DFT results

At the PBEsol level, ordered Hf₀.₅Zr₀.₅C [P4/mmm] shows a cell volume of 49.88 Å³, a number of atoms in the cell of 4 and a volume per atom of 12.47 Å³. At the MS0 level, TiNb3C3 [R3m] shows a cell volume (hexagonal axes) of 256.2 Å³ and a number of atoms in the cell of 21. At the PET-OMat-S (machine-learned potential) level, TaMo4VC3 [P3m1] shows a cell volume (Z = 1) of 112.8 Å³. According to optB88-vdW, Sc3GeSe2 [Immm] has a cell volume of 249.9 Å³, a number of formula units Z of 2 and a volume per atom of 20.83 Å³. At the r2SCAN+rVV10 level, Rb₅Pb₂Cr₄O₈ [Cm] shows a cell volume of 1765 Å³ and a number of formula units Z of 4. At the PBEsol level, Hg₃Cd₅S₅Se₃ [P3m1] shows a cell volume of 419.3 Å³ and a number of formula units Z of 1. According to r2SCAN, Li₆Sb₂S₇ [C2/m] has a cell volume (Z = 2) of 582.3 Å³. At the N12 level, Zr₃TiSe [Pm-3m] shows a cell volume of 117.2 Å³ and a number of atoms in the cell of 5. According to LDA, ordered Ta₂Si₀.₇₅Ge₀.₂₅ [P422] has a cell volume (12 atoms) of 188.1 Å³ and a volume per atom of 15.68 Å³. According to r2SCAN, Rh₂PbGe [Pmmn] has a cell volume of 143.4 Å³ and a number of formula units Z of 2. According to rev-vdW-DF2, GeSbF5 [P1] has a cell volume (14 atoms) of 218.4 Å³. According to LDA, CaCd₂ZnSe₄ [R3m] has a cell volume (hexagonal axes) of 651.5 Å³, a number of formula units Z of 3 and a volume per atom of 27.15 Å³. At the r2SCAN level, Tb₂Mo₂C₃ [C2/m] shows a cell volume of 209.2 Å³ and a number of atoms in the cell of 14. According to r2SCAN, CaLaPt2As2 [P-3m1] has a cell volume of 131.9 Å³ and a number of formula units Z of 1. According to PET-OMat-S (machine-learned potential), FeCo₂Pd [P3m1] has a cell volume of 49.48 Å³, a number of formula units Z of 1 and a volume per atom of 12.37 Å³. At the r2SCAN level, FeP₄ [C2/c] shows a cell volume (Z = 4) of 290.6 Å³.